formula	space group	theory	remark	ΔE_mix vs. P63/mmc CoCu and P63/mmc PtCu [meV per atom]
CoPt₅Cu₆	P6̄2m	HSE06	doubtful	-16.64